Simulation summary

compound; space group; method; width of the fully spin-polarized energy window below the VBM [eV]; fully spin-polarised energy range at the bottom of the conduction band [eV]
monoclinic CeCrF5; #15; r2SCAN+U; 4.87; 0.89
cubic Li4Ag3CaF12; #204; r2SCAN; 0.53; 3.54
monoclinic Na2Mn2CrO6; #5; r2SCAN+U; 0.44; 0.17
monoclinic GdInI6; #5; r2SCAN+rVV10; 0.05; 0.07
La2PuTaN5; Cmc21; r2SCAN; 0.96; 0.30
orthorhombic CrSI; #59; r2SCAN+rVV10; 0.19; 1.06
trigonal Eu3Ir2H12; #164; r2SCAN; 3.34; 0.26
hexagonal Sr5Cr3O12F; #173; r2SCAN+U; 2.38; 0.86
trigonal (NH4)2CrF5·6H2O; #165; r2SCAN+U+rVV10; 1.34; 0.39
tetragonal CuFeAlO4; #91; r2SCAN+U; 0.57; 1.07
triclinic TiSn2V3(PO4)6; #1; r2SCAN+U; 1.39; 0.99
orthorhombic ordered Na0.5Li0.5CeS2; #74; r2SCAN; 2.15; 0.21